DFT results

r2SCAN run on ScCoGe (P-62m) (remark: the magnetic order is undecided) finished: total spin moment = 0.00 μB/formula unit
r2SCAN+rVV10 run on Cs2K2Sr2Ti3Ta2O14F2 (Fmm2) finished: total spin moment = 0.00 μB/formula unit
WC run on Co₂PtNi₉ (No. 123) (remark: another spin order may be lower) finished: magnetic moment per formula unit = 9.70 μB
r2SCAN run on V₂MnCo₃Si₂ (No. 224) finished: magnetic moment per formula unit = 4.0 μB
LDA run on CoPt₇Ni₆ (No. 12) (remark: doubtful; another spin order may be lower) finished: net magnetic moment = 6.62 μB/formula unit
r2SCAN+rVV10 run on CsAuTiSe₃ (No. 63) (remark: the magnetic order is undecided) finished: net magnetic moment = 0.10 μB per formula unit
r2SCAN run on Li2AgF6 (P-1) finished: net magnetic moment = 0.00 μB per formula unit
r2SCAN+U run on NiMoO3 (C2) finished: net magnetic moment = 0.00 μB/formula unit
PBEsol run on Li₁₅Al₂N₂ (No. 156) finished: total magnetic moment per formula unit = 0.00 μB
r2SCAN+U run on MgScMoO₄ (No. 74) finished: magnetic moment = 0.00 μB per formula unit
r2SCAN run on ZrTiN₂ (No. 166) finished: net magnetic moment = 0.00 μB per formula unit
r2SCAN run on MnAl₈B₁₈ (No. 166) (remark: the magnetic order is undecided) finished: net magnetic moment = 3.81 μB/formula unit
r2SCAN run on LiAl(CN₂)₂ (No. 12) finished: total magnetic moment = 0.00 μB/formula unit
r2SCAN+U run on Mg₂FeRuO₆ (No. 155) finished: total spin moment per formula unit = 0.00 μB
r2SCAN run on double perovskite Ba₂MnMoO₆ finished: magnetic moment per formula unit = 0.00 μB
PBE run on Au₂CrO₄ (No. 141) finished: net magnetic moment = 0.00 μB per formula unit
r2SCAN run on Y₂ScP₃ (No. 164) finished: magnetic moment = 0.00 μB per formula unit
r2SCAN+U run on NbV₂O₆ (No. 2) (remark: the magnetic order is undecided) finished: M_tot per f.u. = 3.00 μ_B
r2SCAN run on CoOs₄Ir₄Au (No. 164) (remark: the magnetic order is undecided) finished: total spin moment = 0.00 μB/formula unit
r2SCAN run on Mg₂ZrIr₂ (No. 92) finished: magnetic moment = 0.00 μB per formula unit
PBEsol run on MnPtGa (No. 216) (remark: not the ground state) finished: magnetic moment = 3.72 μB/formula unit
PBEsol run on EuCo₂P₂ (No. 139) finished: total magnetic moment per formula unit = 7.91 μB
r2SCAN+U run on Tl₂HfF₆ (No. 225) finished: magnetic moment = 0.00 μB per formula unit
r2SCAN+U+rVV10 run on ZnCo(TeO₃)Br₂ (No. 56) finished: total magnetic moment = 0.00 μB per formula unit